DFT (r2SCAN) gives Y4Mg3Pd (P4/mmm, no. 123) a resistivity times mean free path along worst axis of 21.8 ×10⁻¹⁶ Ω m².

DFT (r2SCAN) gives Ce2N2H (P-3m1, no. 164) a resistivity times mean free path along worst axis of 106 ×10⁻¹⁶ Ω m² and a spin polarisation of current of 100 %.

DFT (r2SCAN) predicts that Na3CuTi3S8 (R-3m, no. 166) has a resistivity times mean free path along worst axis of 387 ×10⁻¹⁶ Ω m² and a spin polarisation of current of 98 %.

DFT (r2SCAN) gives K6Au2HgO (C2/m, no. 12) a resistivity times mean free path along worst axis of 79.5 ×10⁻¹⁶ Ω m².